{"compound": "YBiIn₂O₆", "space_group": "P6̄m2", "method": "GGA-PBEsol", "cell volume V [Å³]": 291.9, "number of formula units Z": 2, "volume per atom [Å³]": 14.60}
{"compound": "SrLaMnO4", "space_group": "Cmcm", "method": "r2SCAN+U", "cell volume V [Å³]": 378.3, "number of atoms in the cell": 28, "volume per atom [Å³]": 13.51}
{"compound": "Ge₃N₄", "space_group": "I4̄3d", "method": "GGA-PBE", "cell volume V (Z = 4) [Å³]": 324.8}
{"compound": "LiCu₂Mg₂Be₂Al₃S₁₀", "space_group": "P2₁", "method": "r²SCAN", "cell volume V [Å³]": 742.8, "number of atoms in the cell": 40}
{"compound": "Zn₂GeS₄", "space_group": "I4̄2m", "method": "HSE06", "cell volume V [Å³]": 303.7, "number of formula units Z": 2, "volume per atom [Å³]": 21.69}
{"compound": "ordered InCl₀.₆I₀.₄", "space_group": "C2/m", "method": "GGA-PBEsol", "remark": "doubtful: it relaxed to a cell whose proportions differ from the given one's by over 8%", "cell volume V (20 atoms) [Å³]": 664.2}
{"compound": "TiRuP₄", "space_group": "P2/m", "method": "HSE06", "cell volume V [Å³]": 91.86, "number of formula units Z": 1}
{"compound": "Hf2As2S", "space_group": "P-3m1", "method": "PET-OMAD-S+D3(BJ) (machine-learned potential)", "remark": "doubtful: it relaxed to a cell whose proportions differ from the given one's by over 8%", "cell volume V (Z = 1) [Å³]": 96.50, "volume per atom [Å³]": 19.30}
{"compound": "LaRu₂Si", "space_group": "Cmcm", "method": "r²SCAN", "cell volume V (16 atoms) [Å³]": 304.5}
{"compound": "NaFeO₂", "space_group": "Fd3̄m", "method": "r2SCAN+U", "cell volume V [Å³]": 668.8, "number of formula units Z": 16}
{"compound": "SrSbS₂I", "space_group": "P2₁/m", "method": "HSE06", "cell volume V [Å³]": 346.6, "number of atoms in the cell": 10}
{"compound": "MgY₂", "space_group": "R32", "method": "PET-MAD-S 1.6 (machine-learned potential)", "cell volume V (hexagonal axes) [Å³]": 541.2, "number of formula units Z": 6}
{"compound": "Nb₃Ru", "space_group": "C2/m", "method": "LDA", "cell volume V [Å³]": 128.1, "number of formula units Z": 2}
{"compound": "NaCaLaBr6", "space_group": "P312", "method": "PET-MAD-S 1.6 (machine-learned potential)", "cell volume V [Å³]": 303.4, "number of atoms in the cell": 9}
{"compound": "ScPdNi₄", "space_group": "F4̄3m", "method": "PET-OMat-S (machine-learned potential)", "cell volume V [Å³]": 310.6, "number of atoms in the cell": 24}
{"compound": "Al₃NPAs", "space_group": "P3m1", "method": "GGA-PBEsol", "cell volume V [Å³]": 105.3, "number of formula units Z": 1}